## hexagonal Co4ThPr2I [P-6m2]
DFT (PBEsol) results
cell volume (Z = 1): 169.6 Å³
volume per atom: 21.20 Å³

## rhombohedral VScC2 [R-3m]
DFT (PBE) results
unit-cell volume (hexagonal axes, 12 atoms): 125.7 Å³

## hexagonal TiP [P63/mmc]
DFT (PBEsol) results
volume of the unit cell (8 atoms): 119.9 Å³

## Ba2PdGa3Ge4 [P-4m2]
r2SCAN meta-GGA results
volume of the unit cell (10 atoms): 222.7 Å³

## orthorhombic Co3PtB2 [Fmm2]
r2SCAN meta-GGA results
unit cell volume: 232.3 Å³
number of atoms in the cell: 24

## rhombohedral Ge3Sn3C2 [R3m]
DFT (PBE) results
unit-cell volume (hexagonal axes): 494.0 Å³
number of formula units Z: 3
volume per atom: 20.58 Å³

## rhombohedral BAlN2 [R-3m]
DFT-LDA results
volume of the conventional unit cell (hexagonal axes): 79.28 Å³
number of formula units Z: 3

## hexagonal Cm6NiSb2 [P-62m]
r2SCAN meta-GGA results
unit cell volume: 253.3 Å³
number of atoms in the cell: 9

## Ba2CdUO6 [Fm-3m]
DFT (PBEsol) results
cell volume: 635.7 Å³
number of formula units Z: 4

## cubic PbTbMg [F-43m]
DFT (PBEsol) results
volume of the conventional unit cell (Z = 4): 334.3 Å³

## monoclinic ZrHfS2Se2 [C2/m]
r2SCAN+rVV10 results
cell volume V: 290.1 Å³
number of formula units Z: 2

## monoclinic Ni2Fe2SiP [P21/m]
r2SCAN meta-GGA results
conventional cell volume (Z = 2): 136.0 Å³
volume per atom: 11.33 Å³

## SrAgP [P-6m2]
r2SCAN meta-GGA results
conventional cell volume: 70.83 Å³
number of formula units Z: 1
volume per atom: 23.61 Å³

## hexagonal AlTi [P-6m2]
SCAN results
volume of the conventional unit cell: 33.07 Å³
number of atoms in the cell: 2

## Zn2STe [P3m1]
PET-OMat-S (machine-learned potential) results
unit cell volume: 99.23 Å³
number of atoms in the cell: 4

## greenockite (CdS)
DFT-LDA results
volume of the unit cell: 96.29 Å³
number of atoms in the cell: 4

## orthorhombic Ga3Cu12Ge [Fmm2]
r2SCAN meta-GGA results
unit cell volume (Z = 4): 781.6 Å³

## cubic RhAg3 [Pm-3m]
DFT (PBEsol) results
volume of the unit cell: 63.28 Å³
number of formula units Z: 1

## SnGe5Se12 [C2]
DFT (PBEsol) results
volume of the unit cell (36 atoms): 1060 Å³
volume per atom: 29.44 Å³

## monoclinic K3RbCs2Br6 [C2/m]
r2SCAN+rVV10 results
unit cell volume (24 atoms): 951.1 Å³

## monoclinic ZnAg2SiS3Se [Cm]
r2SCAN meta-GGA results
volume of the conventional unit cell: 344.3 Å³
number of formula units Z: 2
volume per atom: 21.52 Å³

## Na5Mn6Sb4P2 [I4/mmm]
DFT (PBE) results
conventional cell volume: 745.6 Å³
number of formula units Z: 2
volume per atom: 21.93 Å³

## monoclinic GaB5P6 [Cm]
MACE-MPA-0 (machine-learned potential) results
volume of the conventional unit cell: 307.4 Å³
number of atoms in the cell: 24

## B2 ScCu
PET-OMAD-S (machine-learned potential) results
cell volume (Z = 1): 33.06 Å³